Cs6CdBr6Cl2 (Fm-3m) by r2SCAN+rVV10 => unit cell volume (60 atoms) 2748 Å³
bcc Hf by MS-B86bl => volume of the conventional unit cell 43.26 Å³, number of atoms in the cell 2
GaAlAs2 (C2/m) by PBEsol+D3(BJ) => conventional cell volume 365.9 Å³, number of formula units Z 4
RuCo2 (C2/m) by DFT (PBEsol) => unit cell volume 137.0 Å³, number of formula units Z 4